Computed values

According to r²SCAN+rVV10, As2Au2Cs3Rb [Pm, #6] has an electron mass (along b) of 0.33 m_e, an electron mass (at 6° from [101]) of 0.40 m_e and an electron mass (at 10° from [10−1]) of 0.52 m_e.

According to r²SCAN+rVV10, CsS2 [I-42d, #122] has an electron mass (in the ab plane) of 2.0 m_e and an electron mass (along c) of 2.2 m_e.

According to r²SCAN+U+rVV10, I6TiV [P-31m, #162] has an electron mass (in the ab plane) of 5.2 m_e and an electron mass (along c) of 1.3 m_e.

At the r²SCAN+rVV10 level, Ba4As2ICl [P2/m] shows an electron mass (at 13° from [101]) of 0.45 m_e, an electron mass (along b) of 0.46 m_e and an electron mass (at 14° from [10−1]) of 0.51 m_e.

At the r²SCAN+rVV10 level, Mg3SnTe4 [I-42m, #121] shows an electron mass (in the ab plane) of 0.41 m_e and an electron mass (along c) of 1.3 m_e.

At the r²SCAN+rVV10 level, HgK2S4Si [C2, #5] shows an electron mass (at 9° from the normal to the ab plane) of 0.49 m_e, an electron mass (at 9° from a) of 1.3 m_e and an electron mass (along b) of 1.6 m_e.

At the r2SCAN level, CdNaO4V [Cmcm, #63] shows an electron mass (along c) of 0.98 m_e, an electron mass (along a) of 1.6 m_e and an electron mass (along b) of 1.9 m_e.

At the r²SCAN+rVV10 level, FOTl3 [P2_1/m, #11] shows an electron mass (along b) of 0.21 m_e, an electron mass (at 2° from c) of 0.60 m_e and an electron mass (at 2° from the normal to the bc plane) of 4.1 m_e.

According to r²SCAN+rVV10, Ga2PoSe2 [I4_1md, #109] has an electron mass (in the ab plane) of 0.34 m_e and an electron mass (along c) of 0.38 m_e.

At the r²SCAN+rVV10 level, Br2H3I [Cmc2_1, #36] shows an electron mass (along c) of 0.30 m_e and an electron mass (along b) of 0.31 m_e.

At the r²SCAN+rVV10 level, Be(NO3)2·4H2O [I-42d] shows an electron mass (in the ab plane) of 20 m_e and an electron mass (along c) of 6.9 m_e.

At the r2SCAN level, Ga2O7Si2 [C2/m, #12] shows an electron mass (at 14° from the normal to the bc plane) of 0.38 m_e, an electron mass (along b) of 0.39 m_e and an electron mass (at 14° from c) of 0.46 m_e.